First-principles data

| Compound | Symmetry | Functional | Conventional cell volume (Z = 2) [Å³] | Volume per atom [Å³] |
|---|---|---|---|---|
| ThCr2Si2-type Co2P2Sr | I4/mmm | GGA-PBE | 166.4 | 16.64 |